According to optB86b-vdW, cubic TaOsSb (F4̄3m) has a unit cell volume (12 atoms) of 238.1 Å³.

At the MACE-MPA-0+D3(BJ) (machine-learned potential) level, monoclinic ordered Zr₀.₅Ti₀.₅O₂ (C2/m) shows a cell volume V of 315.5 Å³ and a number of atoms in the cell of 24.

At the PET-OMat-S (machine-learned potential) level, rhombohedral BaMg₂Ag₂Ga₂ (R3̄m) shows a cell volume (hexagonal axes) of 499.3 Å³ and a number of atoms in the cell of 21.

According to r2SCAN+rVV10, CuZrSbO5 (Cc) has a volume of the conventional unit cell (128 atoms) of 1472 Å³.

At the PBE+U level, tetragonal TmEuHg₂Sn (P4₂/mnm) shows a cell volume of 553.2 Å³, a number of atoms in the cell of 20 and a volume per atom of 27.66 Å³.

According to r²SCAN, rhombohedral HgZnO₂ (R3̄m) has a unit-cell volume (hexagonal axes) of 161.4 Å³, a number of formula units Z of 3 and a volume per atom of 13.45 Å³.

At the PBE+D3(BJ) level, orthorhombic LiH₂AlCO₅ (Imma) shows a conventional cell volume (40 atoms) of 367.2 Å³.

According to PBE+D3(BJ), alpha-SnO has a cell volume V (4 atoms) of 70.05 Å³ and a volume per atom of 17.51 Å³.